Simulation summary

With r²SCAN+rVV10, we obtain for thallium copper cadmium sulfide (TlCuCdS₂) in P2/c, no. 13 a convex hull distance ΔE_hull of 72 meV/atom, an E_coh of 3.25 eV atom⁻¹, a crystallographic density D_x of 6.11 g/cm³ and a heat of formation with spin-orbit effects included of -0.422 eV atom⁻¹.

With r²SCAN+rVV10, we obtain for C₁₂H₁₀Br₂ in C2/c, no. 15 a convex hull distance ΔE_hull of 121 meV/atom, an E_coh of 4.98 eV atom⁻¹ and a crystallographic density D_x of 2.09 g/cm³.

Calculations on lanthanum indium rhodium oxide (La₂InRhO₆) in P2₁/c, no. 14 with r²SCAN yield a convex hull distance ΔE_hull of 13 meV/atom, an E_coh of 5.86 eV atom⁻¹ and a crystallographic density D_x of 7.41 g/cm³.

Calculations on silver rhodium fluoride (AgRhF₄) in P2₁/c, no. 14 with r²SCAN yield a convex hull distance ΔE_hull of 4 meV/atom, an E_coh of 3.58 eV atom⁻¹ and a crystallographic density D_x of 6.05 g/cm³.

With r²SCAN+rVV10, we obtain for cesium potassium copper phosphide (Cs₃K₂CuP₂) in R3̄m, no. 166 a convex hull distance ΔE_hull of 0.0 meV/atom, an E_coh of 2.33 eV atom⁻¹ and a crystallographic density D_x of 3.86 g/cm³.

With r²SCAN, we obtain for strontium zinc fluoride (Sr₂ZnF₆) in P2₁/c, no. 14 a convex hull distance ΔE_hull of 50 meV/atom, an E_coh of 4.79 eV atom⁻¹ and a crystallographic density D_x of 4.42 g/cm³.

With r²SCAN+rVV10, we obtain for francium protactinium telluride (FrPaTe₃) in Pm3̄m, no. 221 a convex hull distance ΔE_hull of 0.0 meV/atom, a crystallographic density D_x of 6.69 g/cm³ and a heat of formation with spin-orbit effects included of -1.135 eV atom⁻¹.

With r²SCAN+U, we obtain for potassium calcium neptunium chloride (KCaNpCl₆) in P3̄1c, no. 163 a convex hull distance ΔE_hull of 40 meV/atom and a crystallographic density D_x of 2.97 g/cm³.

With r²SCAN+rVV10, we obtain for francium cerium copper selenide (FrCe₂CuSe₄) in Cmcm, no. 63 (remark: One compound that might be among its lowest competing phases, FrCe2Cu3Se5 (structure by analogy, space group Cm, with 22 atoms in its primitive cell), went uncalculated, so the energy above the hull may be too low) a convex hull distance ΔE_hull of 0.0 meV/atom.

With r²SCAN+U, we obtain for AlCrTaO6 in P42nm a convex hull distance ΔE_hull of 59 meV/atom, a crystallographic density D_x of 6.56 g/cm³ and a heat of formation with spin-orbit effects included of -2.837 eV atom⁻¹.

Calculations on NaGdCu2F8 in I422 with r²SCAN+U yield a convex hull distance ΔE_hull of 0.0 meV/atom and a crystallographic density D_x of 5.08 g/cm³.

Calculations on FeTi3Sn2(PO4)6 in P1 with r²SCAN+U yield a convex hull distance ΔE_hull of 5 meV/atom, a crystallographic density D_x of 3.54 g/cm³ and a heat of formation with spin-orbit effects included of -2.576 eV atom⁻¹.

With r²SCAN+U+rVV10, we obtain for potassium thallium cobalt iodide (KTlCoI₄) in P2₁/m, no. 11 a convex hull distance ΔE_hull of 4 meV/atom, a crystallographic density D_x of 4.91 g/cm³ and a heat of formation with spin-orbit effects included of -0.773 eV atom⁻¹.

Calculations on rubidium aluminum antimonide (Rb₆AlSb₃) in P2₁/m, no. 11 with r²SCAN+rVV10 yield a convex hull distance ΔE_hull of 0.0 meV/atom, an E_coh of 2.28 eV atom⁻¹, a crystallographic density D_x of 3.79 g/cm³ and a heat of formation with spin-orbit effects included of -0.574 eV atom⁻¹.

With r²SCAN+U, we obtain for Mg2Ti4O9 in P-3c1 a convex hull distance ΔE_hull of 25 meV/atom and a crystallographic density D_x of 4.13 g/cm³.

Calculations on magnesium protactinium bromide (MgPaBr₆) in C2/m, no. 12 with r²SCAN+rVV10 yield a convex hull distance ΔE_hull of 42 meV/atom, an E_coh of 3.85 eV atom⁻¹, a crystallographic density D_x of 4.79 g/cm³ and a heat of formation with spin-orbit effects included of -1.649 eV atom⁻¹.

Calculations on lead lanthanum silver telluride (PbLaAgTe₃) in P2₁/m, no. 11 with r²SCAN+rVV10 yield a convex hull distance ΔE_hull of 35 meV/atom, an E_coh of 3.95 eV atom⁻¹, a crystallographic density D_x of 7.17 g/cm³ and a heat of formation with spin-orbit effects included of -0.912 eV atom⁻¹.

With r²SCAN+rVV10, we obtain for C₁₂H₁₀Cd₂N₁₆ in P1̄, no. 2 a convex hull distance ΔE_hull of 335 meV/atom, an E_coh of 4.70 eV atom⁻¹ and a crystallographic density D_x of 2.25 g/cm³.

Calculations on C₁₆H₁₉BrO₃ in P1̄, no. 2 with r²SCAN+rVV10 yield a convex hull distance ΔE_hull of 158 meV/atom, an E_coh of 4.77 eV atom⁻¹ and a crystallographic density D_x of 1.61 g/cm³.

Calculations on BaCd₂(AsO₄)₂ in R3̄, no. 148 with r²SCAN yield a convex hull distance ΔE_hull of 6 meV/atom, an E_coh of 4.30 eV atom⁻¹ and a crystallographic density D_x of 5.82 g/cm³.

Calculations on CmH₂At in R3̄m, no. 166 with r²SCAN+rVV10 yield a convex hull distance ΔE_hull of 3 meV/atom, a crystallographic density D_x of 9.84 g/cm³, a net magnetic moment of 0.00 μB per formula unit and a heat of formation with spin-orbit effects included of -0.815 eV atom⁻¹.

Calculations on C32H26O8 in P-1 with r²SCAN+rVV10 yield a convex hull distance ΔE_hull of 207 meV/atom, an E_coh of 5.23 eV atom⁻¹ and a crystallographic density D_x of 1.51 g/cm³.

Calculations on C₁₃H₁₁NO₃S in P1̄, no. 2 with r²SCAN+rVV10 yield a convex hull distance ΔE_hull of 227 meV/atom, an E_coh of 5.10 eV atom⁻¹ and a crystallographic density D_x of 1.56 g/cm³.

With r²SCAN+rVV10, we obtain for C₄H₁₆I₄N₂O₂Sn in P2₁/c, no. 14 a convex hull distance ΔE_hull of 85 meV/atom, an E_coh of 3.64 eV atom⁻¹, a crystallographic density D_x of 3.21 g/cm³ and a heat of formation with spin-orbit effects included of -0.437 eV atom⁻¹.

With r²SCAN+rVV10, we obtain for cesium sodium ruthenium chloride (CsNaRuCl₆) in C2, no. 5 a convex hull distance ΔE_hull of 82 meV/atom, an E_coh of 3.26 eV atom⁻¹ and a crystallographic density D_x of 2.71 g/cm³.

Calculations on Sb2S6O21 in P-1 with r²SCAN+rVV10 yield a convex hull distance ΔE_hull of 0.0 meV/atom, an E_coh of 4.23 eV atom⁻¹, a crystallographic density D_x of 3.35 g/cm³ and a heat of formation with spin-orbit effects included of -1.331 eV atom⁻¹.

Calculations on cadmium protactinium plutonium oxide (CdPaPuO₆) in P4₂nm, no. 102 with r²SCAN yield a convex hull distance ΔE_hull of 66 meV/atom, an E_coh of 6.02 eV atom⁻¹, a crystallographic density D_x of 8.49 g/cm³ and a heat of formation with spin-orbit effects included of -2.986 eV atom⁻¹.

With r²SCAN+rVV10, we obtain for NH₄AgMoS₄ in I4̄, no. 82 a convex hull distance ΔE_hull of 56 meV/atom, an E_coh of 3.66 eV atom⁻¹ and a crystallographic density D_x of 3.23 g/cm³.

Calculations on Na₂PuSbS₄ in P2/m, no. 10 with r²SCAN yield a convex hull distance ΔE_hull of 30 meV/atom, an E_coh of 3.81 eV atom⁻¹, a crystallographic density D_x of 4.79 g/cm³ and a heat of formation with spin-orbit effects included of -1.329 eV atom⁻¹.

Calculations on rubidium uranium plutonium telluride (Rb₄U₃PuTe₈) in R3̄m, no. 166 with r²SCAN+rVV10 yield a convex hull distance ΔE_hull of 0.0 meV/atom, an E_coh of 4.12 eV atom⁻¹, a crystallographic density D_x of 6.21 g/cm³ and a heat of formation with spin-orbit effects included of -1.275 eV atom⁻¹.

With r²SCAN+rVV10, we obtain for DyTlPo₂ in R3̄m, no. 166 (remark: 4f levels left out) a convex hull distance ΔE_hull of 0.0 meV/atom, a crystallographic density D_x of 9.07 g/cm³ and a heat of formation with spin-orbit effects included of -0.857 eV atom⁻¹.

With r²SCAN+U, we obtain for strontium nickel vanadium oxide (SrNi₂V₂O₈) in I4₁cd, no. 110 a convex hull distance ΔE_hull of 0.0 meV/atom and a crystallographic density D_x of 4.67 g/cm³.